Calculated properties

ScMg₂PO₂ (No. 139) by DFT-PBEsol -> unit cell volume 161.0 Å³, number of formula units Z 2